Formula	Symmetry	Case	Functional	Remark	Result
Sc5SeS4	R-3m	-	r²SCAN	-	lattice constant a 3.713 Å; lattice constant c 45.72 Å
Sc3AuGa2	P4/mmm	-	r²SCAN	-	bulk modulus 93 GPa
KNa2O(OH)	I4mm	Ba substituting for K, in the growth that favours it most	r2SCAN with HSE06 band edges	-	formation energy with Fermi level at valence band top (charge +1) -1.80 eV; formation energy with Fermi level at valence band top (charge 0) 2.01 eV
ordered PbGe0.25Sn0.75	Cmm2	+1.2% uniaxial strain along [001]	PET-MAD-S 1.6 (machine-learned potential)	-	lowest optical phonon at the zone centre (negative if imaginary) 22.09 cm⁻¹
BaCuSF	P4/nmm	S vacancy	HSE06	further charges may be stable	transition level above valence band (+2/0) 0.76 eV; transition level below conduction band (+2/0) 2.00 eV
TiV2O4	C2/m	-	r²SCAN	-	net moment 0.00 μB per atom
interface of Bi0.5La0.5ScO3 with Na0.5K0.5NbO3, (001) orientation, at the in-plane lattice constant of La0.5Y0.5Al0.25Lu0.75O3	-	-	a dielectric-dependent hybrid + SOC	-	hole barrier from the first layer into the second 0.709 eV; calculated first layer's gap 3.837 eV; calculated second layer's gap 2.883 eV
La2CuIn8	P4/mmm	-	r²SCAN	-	bulk modulus 58 GPa
cubic CsSnBr3	Pm-3m	-	r2SCAN + SOC	The undoped crystal's own electrons and holes change the coefficient by 10 μV/K or more up to 10¹⁸ per cm³ at 600 K and up to 10¹⁸ at 900 K, and the second set's often at heavier doping and lower temperature too. Those values hang on the gap, and on giving electrons and holes the same relaxation time. r2SCAN usually makes a gap too narrow. HSE06 gives these bands a gap of 0.34 eV	undoped conductivity over relaxation time (300 K) 0.024 ×10¹⁸ per Ω m s; undoped conductivity over relaxation time (600 K) 0.22 ×10¹⁸ per Ω m s; undoped conductivity over relaxation time (900 K) 0.66 ×10¹⁸ per Ω m s
VW3	Immm	-	OFR2	-	density of states within about 0.4 eV of the Fermi level 0.463 states/eV per atom
Rb2Zn3S4	Ibam	electrons	HSE06 + SOC	-	Seebeck coefficient at 600 K (doping 1e+18 per cm³) -413 μV/K; Seebeck coefficient at 600 K (doping 1e+19 per cm³) -222 μV/K; Seebeck coefficient at 600 K (doping 1e+20 per cm³) -76 μV/K
NaSbTe2	P4mm	-	PET-OMat-S+D3(BJ) (machine-learned potential)	without LO-TO splitting	top optical phonon 184 cm⁻¹
SrHCl	P4/nmm	conduction electrons	HSE06 + SOC	-	highest power factor over relaxation time (300 K) 3.2 ×10¹⁰ W/(m K² s); highest power factor over relaxation time (600 K) 8.8 ×10¹⁰ W/(m K² s); highest power factor over relaxation time (900 K) 17 ×10¹⁰ W/(m K² s)
IrAsP	P21/c	-	r²SCAN	-	hole mass (at 9° from the normal to the bc plane) 0.20 m_e; hole mass (along b) 0.82 m_e; hole mass (at 9° from c) 0.84 m_e
RuO(PO4)	C2/c	-	r²SCAN	-	elastic constant (C46) -6.0 GPa
2H beta-CuSCN	-	conduction electrons	r2SCAN + SOC	-	Seebeck coefficient at 600 K (doping 1e+18 per cm³) -721 μV/K; Seebeck coefficient at 600 K (doping 1e+19 per cm³) -523 μV/K; Seebeck coefficient at 600 K (doping 1e+20 per cm³) -326 μV/K; Seebeck coefficient at 600 K (doping 1e+21 per cm³) -141 μV/K
La2Ir3CuGa4	P-4m2	-	PBEsol	-	volume 18.4 Å³ per atom
Ru4Ir3	P63/m	-	r²SCAN	-	reflectance (450 nm) 72 %; reflectance (550 nm) 69 %; reflectance (633 nm) 65 %; reflectance (650 nm) 64 %
Fr2TeCl4	I4/mmm	-	r2SCAN+rVV10 shifted to the HSE06 gap	-	refractive index at long wavelengths 1.82; electronic permittivity 3.32; refractive index at 589 nm 1.88; birefringence at long wavelengths 0.267; birefringence at 589 nm 0.313; Abbe number 20
ZrTaTi2	Fm-3m	-	optB88-vdW	-	density of states within about 0.2 eV of the Fermi level 2.022 states/eV per atom; mean Fermi velocity 3.207 10⁵ m/s
Ni4Pd5Pt2	C2/m	-	r2SCAN + SOC	-	magnetic anisotropy constant 1.53 MJ/m³; magnetic anisotropy energy 0.36 meV per magnetic atom; magnetic anisotropy field 8.2 T; magnetic hardness parameter 2.97; bound on the energy product 43 kJ/m³; spin magnetisation 0.47 T
MoO2(100) (tugarinovite structure) with a La(111) overlayer	-	-	r2SCAN+rVV10	this method failed its lab check	work of separation 2.68 J/m²; work of adhesion (at most twice the metal's surface energy) 1.70 J/m²; contact angle 0 degrees
FeNi12Ge3	P4/mmm	-	r²SCAN	-	site moments (Fe) 3.24 μB
zincblende GaAs	-	interstitial Pt (Pt_i) diffusion, q=0	r²SCAN	-	migration barrier (in all three dimensions) 0.56 eV